monoclinic Al7GaN8 in Cm; r2SCAN; electron mass (at 3° from c) 0.30 m_e; electron mass (along b) 0.31 m_e; electron mass (at 3° from the normal to the bc plane) 0.32 m_e
Pb4HgBr8 in C2/m; r²SCAN+rVV10; electron mass (along b) 0.40 m_e; electron mass (at 8° from the normal to the bc plane) 0.71 m_e; electron mass (at 8° from c) 2.2 m_e